Calculated properties

Within r²SCAN+U, CeBiO$_2$Cl$_2$ [P4mm] is found to have a cell volume of 113.7 Å³, a number of atoms in the cell of 6 and a volume per atom of 18.95 Å³.

Ca$_3$PBi [P$\bar{6}$m2] was studied in r2SCAN, where its unit cell volume (Z = 1) equals 182.4 Å³ and its volume per atom equals 36.47 Å³.

BaV4O9 [P4/n] was studied in r²SCAN+U, where its volume of the unit cell equals 412.4 Å³ and its number of formula units Z equals 2.

ordered Cs$_{0.5}$Rb$_{0.5}$NaSe [P4mm] was studied in r²SCAN+D3(BJ), where its cell volume V (6 atoms) equals 189.6 Å³.

AlNbC2 [P63mc] was studied in PBE (remark: doubtful), where its volume of the conventional unit cell equals 107.0 Å³, its number of formula units Z equals 2 and its volume per atom equals 13.37 Å³.

MgZnS2 [R3m] was studied in AM05, where its unit cell volume (hexagonal axes) equals 252.3 Å³ and its number of formula units Z equals 3.

PtPdCo$_4$ [R$\bar{3}$m] was studied in PBE (remark: doubtful), where its unit cell volume (hexagonal axes) equals 250.0 Å³ and its number of formula units Z equals 3.

NaLiBeGeSe$_4$ [I$\bar{4}$] was studied in r2SCAN, where its cell volume equals 369.0 Å³, its number of formula units Z equals 2 and its volume per atom equals 23.06 Å³.